DFT results

Formula  Symmetry  System  Method  Remark  Result
trigonal InSiTe$_{3}$  No. 162  -  r²SCAN+rVV10  -  average Bader charge of In 0.89 e; average Bader charge of Si 0.71 e; average Bader charge of Te -0.54 e
trigonal MnCoZn  No. 156  -  DFT (r2SCAN)  -  real permittivity ε′ at 633 nm -1.7; dielectric loss factor ε″ at 633 nm wavelength 18
monoclinic NiAu$_{2}$ScO$_{6}$  No. 15  -  hybrid DFT (HSE06)  -  calculated band gap in one spin channel 2.66 eV
CaAg2In5  Immm  Li substituting for Ag, 1 in 6  DFT (r2SCAN)  -  substitution energy -0.33 eV
orthorhombic NOF (nitrosyl fluoride)  No. 19  pressure: 4.5 GPa  GW (G₀W₀@LDA)  doubtful: the cells may differ in a second way, such as a distortion that only some of them made, so their differences needn't come from the stated change  calculated minimum vertical band gap 4.897 eV
rhombohedral Y$_{2}$TeS  No. 160  -  HSE03  -  calculated band gap E$_{g}$ 0.00 eV
orthorhombic MgNi$_{2}$H$_{3}$  No. 64  -  DFT (r2SCAN)  -  density ρ 5.29 g/cm³; energy above the convex hull of competing phases -23 meV atom⁻¹; cohesive energy 3.20 eV/atom; total density of states (TDOS) at E$_{F}$ 0.19 per eV per atom
tetragonal Hf$_{2}$FeCoIr$_{2}$In$_{2}$  No. 115  -  DFT (r2SCAN)  -  size of the In NMR quadrupolar coupling C$_{Q}$ 20.1 MHz; highest nuclear quadrupole resonance frequency of indium 3.21 MHz
tetragonal Ti$_{4}$Cu  No. 139  -  SevenNet-l3i5 (machine-learned potential)  -  elastic modulus C$_{44}$ 36.15 GPa; isotropic Poisson ratio (VRH) 0.418; v$_{L}$ (polycrystal) 5.231 km s⁻¹; speed of sound (shear waves, polycrystal) 1.960 km s⁻¹; Debye temperature (elastic) 261.3 K
tetragonal PdScTeO$_{6}$  No. 102  -  DFT (r2SCAN)  -  d ln M/d ln V -0.25; bulk modulus B 172 GPa
trigonal HgGeS  No. 156  -  LDA (VWN)  -  calculated band gap E$_{g}$ 0.45 eV
Ba3Ag3Sn8  C2/m  -  DFT (r2SCAN)  -  Ba 5d PDOS at E$_{F}$ (states/eV/Ba atom) 0.30; Ag 4d PDOS at E$_{F}$ (states/eV/Ag atom) 0.045; Sn 5s PDOS at E$_{F}$ (states/eV/Sn atom) 0.050; Sn 5p PDOS at E$_{F}$ (states/eV/Sn atom) 0.33
ordered GeS₀.₂Se₀.₂Te₀.₆  Cm  -1% biaxial strain parallel to (001)  hybrid DFT (HSE06)  -  frequency of the lowest Γ-point optical mode (negative values denote imaginary frequencies) 41.89 cm⁻¹
barytocalcite barium calcium carbonate  -  F at the O position (FO), 2e site (0.64, 0.25, 0.51)  r²SCAN with HSE06 band edges  further charges may be stable  (−1/+1) thermodynamic transition level above the valence band edge 3.41 eV; (−1/+1) thermodynamic transition level below the conduction band edge 3.32 eV
Sn2O3  R-3  -  r²SCAN+rVV10  -  stiffness coefficient c$_{11}$ 158 GPa; stiffness coefficient c$_{12}$ 54.3 GPa; stiffness coefficient c$_{13}$ 13.1 GPa; stiffness coefficient c$_{33}$ 24.8 GPa; stiffness coefficient c$_{44}$ 9.6 GPa; stiffness coefficient c$_{14}$ 1.3 GPa
Ba2Ru3O9(OH)  P212121  -  DFT (r2SCAN)  -  electron effective mass along a 0.66 mₑ; electron effective mass m$_{e}$* along the b direction 8.0 mₑ; m$_{e}$*[001] 38 mₑ
tetragonal LaYFe$_{2}$Si$_{2}$  No. 99  -  DFT (r2SCAN)  -  d ln M/d ln V 0.86; bulk modulus B 71.7 GPa
monoclinic AgZnCl$_{3}$  No. 15  -  r²SCAN+rVV10  -  first-neighbor distance r(Zn–Cl) 2.23 angstrom; first-neighbor distance r(Ag–Cl) 2.61 angstrom
tetragonal Zr$_{2}$Fe$_{2}$Co$_{2}$GaAl  No. 115  -  r²SCAN with spin–orbit coupling  -  orbital magnetic moment of iron with spins along c 0.053 Bohr magnetons; orbital magnetic moment of cobalt with spins along c 0.047 Bohr magnetons; Co orbital moment for magnetization along the a axis 0.043 Bohr magnetons
monoclinic Rb$_{3}$LiTh$_{2}$S$_{6}$  No. 12  -  r²SCAN+rVV10  -  VB1–VB2 splitting 0.00 eV
tetragonal Ca$_{6}$Sb$_{3}$O$_{2}$  No. 139  -  r²SCAN+rVV10  -  mean atoms-in-molecules (AIM) basin volume for Ca 14.1 Å3; mean atoms-in-molecules (AIM) basin volume for Sb 51.4 Å3; mean atoms-in-molecules (AIM) basin volume for O 17.5 Å3
tetragonal MgIn$_{6}$Sn  No. 123  119Sn Mössbauer spectrum  DFT (r2SCAN)  -  isomer shift at Sn nuclei (CaSnO$_{3}$ or SnO$_{2}$ standard) 2.91 mm/s; Sn quadrupole splitting -0.34 mm/s; electric field gradient V$_{zz}$ at Sn 4.16 ×10²¹ V/m²; Sn-site field-gradient asymmetry parameter 0.00
Eu2Mn(BO3)2  C2/m  -  hybrid DFT (HSE06)  -  calculated direct gap E$_{g}$^dir 2.24 eV
orthorhombic ZrMn$_{6}$Ga$_{6}$  No. 44  -  DFT (r2SCAN)  -  mean atoms-in-molecules (AIM) basin volume for Zr 15.6 Å3; mean atoms-in-molecules (AIM) basin volume for Mn 13.1 Å3; mean atoms-in-molecules (AIM) basin volume for Ga 17.1 Å3
Sc2SiGeSe6  R3  -4.5% biaxial strain in the (0001) plane  MACE-MPA-0+D3(BJ) (machine-learned potential)  -  frequency of the lowest Γ-point optical mode (negative values denote imaginary frequencies) 90.14 cm⁻¹
MnZr5N6  C2/m  -  DFT (r2SCAN)  -  electron occupation of the 3d subshell per manganese atom 5.3; centroid of the occupied Mn 3d PDOS (E$_{F}$ = 0) -3.26 eV; electron occupation of the 4d subshell per zirconium atom 2.4; centroid of the occupied Zr 4d PDOS (E$_{F}$ = 0) -4.33 eV; electron occupation of the 2p subshell per nitrogen atom 4.2; centroid of the occupied N 2p PDOS (E$_{F}$ = 0) -5.05 eV
hexagonal Ti$_{2}$PtNiAl$_{2}$  No. 187  -  PET-OMat-S (machine-learned potential)  -  G$_{VRH}$ 45.55 GPa; Young's modulus (Voigt–Reuss–Hill average) 123.8 GPa; elastic modulus C$_{11}$ 264.2 GPa; elastic modulus C$_{12}$ 121.3 GPa; elastic modulus C$_{13}$ 100.5 GPa; elastic modulus C$_{33}$ 174.9 GPa
monoclinic CaFeSi$_{2}$  No. 11  -  DFT (r2SCAN)  -  mean atomic volume 17.2 Å^3/atom
9R-barium metasilicate  -  native Si interstitial ($\mathrm{Si_{i}}$), at the chemical potential limit most favorable to the defect  r²SCAN with HSE06 band edges  further charges may be stable  defect formation energy ΔH$_{D}$,q (q = +4, E$_{F}$ = E$_{V}$) -5.36 eV; defect formation energy ΔH$_{D}$,q (q = 0, E$_{F}$ = E$_{V}$) 6.05 eV
orthorhombic YZr  No. 57  -  DFT (r2SCAN)  -  ΔE$_{f}$ 0.06 eV/atom
monoclinic Ca$_{2}$ZnPN  No. 11  calculated at 600 K  DFT (r2SCAN)  -  cubic anharmonic force as a percentage of the harmonic force at classical thermal displacements 26; 4ph percentage of the scattering rate of heat-carrying modes 9; percentage contribution of tunneling to thermal conductivity 10
Na2Cd3S6  C2  (001) surface  r²SCAN+rVV10  -  surface ionization potential (IP) 4.39 eV